[r2SCAN] tetragonal ScCoBC (P4/nmm): bare intraband plasma frequency ħω_p = 2.82 eV, lowest of the three principal unscreened plasma energies = 1.17 eV, ħω of the lowest plasmon = 13.10 eV, α_s (opaque sample) = 47 %, visible light transmittance of a 10 nm film = 28 %, hyperbolic spectral bandwidth Δ(ħω) = 0.00 eV
[r2SCAN] cubic MgAg₄Bi (F4̄3m): bare intraband plasma frequency ħω_p = 5.55 eV, ħω of the lowest plasmon = 9.87 eV, −Re(ε)/Im(ε) at a wavelength of 633 nm = 0.33, α_s (opaque sample) = 35 %, visible light transmittance of a 10 nm film = 20 %, mean interband ε″ (800–2500 nm) = 30
[r2SCAN] trigonal Sc₃PtCu₂ (P3̄m1): bare intraband plasma frequency ħω_p = 4.22 eV, ħω of the lowest plasmon = 12.93 eV, −Re(ε)/Im(ε) at a wavelength of 633 nm = 0.63, α_s (opaque sample) = 40 %, visible light transmittance of a 10 nm film = 56 %, hyperbolic spectral bandwidth Δ(ħω) = 0.00 eV
[r2SCAN] orthorhombic Ba₃In₂Sn₉ (Immm): bare intraband plasma frequency ħω_p = 3.63 eV, lowest of the three principal unscreened plasma energies = 2.68 eV, ħω of the lowest plasmon = 11.28 eV, −Re(ε)/Im(ε) at a wavelength of 633 nm = 0.48, α_s (opaque sample) = 33 %, visible light transmittance of a 10 nm film = 21 %
[r2SCAN] monoclinic MgAu₃Zn (P2₁/m): bare intraband plasma frequency ħω_p = 7.18 eV, lowest of the three principal unscreened plasma energies = 6.20 eV, −Re(ε)/Im(ε) at a wavelength of 633 nm = 1.9, α_s (opaque sample) = 20 %, visible light transmittance of a 10 nm film = 33 %, hyperbolic spectral bandwidth Δ(ħω) = 0.00 eV
[r2SCAN] orthorhombic Zr₆Ru₅Pt (Immm): bare intraband plasma frequency ħω_p = 3.88 eV, ħω of the lowest plasmon = 11.68 eV, α_s (opaque sample) = 43 %, visible light transmittance of a 10 nm film = 27 %, hyperbolic spectral bandwidth Δ(ħω) = 0.00 eV, mean interband ε″ (800–2500 nm) = 37
[r2SCAN] gamma2-Cr₅Al₈: bare intraband plasma frequency ħω_p = 1.51 eV, ħω of the lowest plasmon = 17.55 eV, α_s (opaque sample) = 42 %, visible light transmittance of a 10 nm film = 17 %, hyperbolic spectral bandwidth Δ(ħω) = 0.00 eV, mean interband ε″ (800–2500 nm) = 48
[r2SCAN] orthorhombic Nb₁₂Bi₃Sb (Pmmm): bare intraband plasma frequency ħω_p = 2.10 eV, ħω of the lowest plasmon = 19.73 eV, α_s (opaque sample) = 40 %, visible light transmittance of a 10 nm film = 14 %, hyperbolic spectral bandwidth Δ(ħω) = 0.00 eV, mean interband ε″ (800–2500 nm) = 48
[r2SCAN] tetragonal PrCo₂B₂C (I4/mmm): bare intraband plasma frequency ħω_p = 3.22 eV, lowest of the three principal unscreened plasma energies = 2.19 eV, ħω of the lowest plasmon = 17.62 eV, −Re(ε)/Im(ε) at a wavelength of 633 nm = 0.06, α_s (opaque sample) = 44 %, visible light transmittance of a 10 nm film = 20 %
[r2SCAN] cubic YScAgAl (F4̄3m): bare intraband plasma frequency ħω_p = 3.18 eV, ħω of the lowest plasmon = 12.16 eV, −Re(ε)/Im(ε) at a wavelength of 633 nm = 0.10, α_s (opaque sample) = 48 %, visible light transmittance of a 10 nm film = 35 %, mean interband ε″ (800–2500 nm) = 27
[r2SCAN] tetragonal EuCu₂Ge₂ (I4/mmm): bare intraband plasma frequency ħω_p = 4.41 eV, lowest of the three principal unscreened plasma energies = 3.82 eV, ħω of the lowest plasmon = 14.89 eV, α_s (opaque sample) = 43 %, visible light transmittance of a 10 nm film = 36 %, hyperbolic spectral bandwidth Δ(ħω) = 0.00 eV
[r2SCAN] orthorhombic Sr₃Cu₄Sn₄ (Immm): bare intraband plasma frequency ħω_p = 3.91 eV, lowest of the three principal unscreened plasma energies = 3.14 eV, ħω of the lowest plasmon = 12.05 eV, −Re(ε)/Im(ε) at a wavelength of 633 nm = 0.08, α_s (opaque sample) = 47 %, visible light transmittance of a 10 nm film = 40 %